Computed values

crystal, space group, system, functional, result
Ba2Zr6BCl17, I4/m, at 600 K, r2SCAN+rVV10, 50% thermal conductivity accumulation frequency at 100 nm grain size 30 1/cm; 90% thermal conductivity accumulation frequency at 100 nm grain size 211 1/cm
monoclinic PbGe4Se5, C2/m, -, r2SCAN meta-GGA, E_hull 105 meV per atom; cohesive energy E_c 3.32 eV/atom; density 6.23 g/cm³; E_form (SOC) -0.203 eV/atom
Sc4Se3S, R-3m, -, r2SCAN meta-GGA, net magnetization 0.00 μ_B/atom
orthorhombic potassium gold phosphide K2AuP, Cmcm, K self-interstitial (K_i), r2SCAN+rVV10 with HSE06 band edges, (+1/0) thermodynamic transition level above the valence band edge 1.46 eV; (+1/0) thermodynamic transition level below the conduction band edge 0.03 eV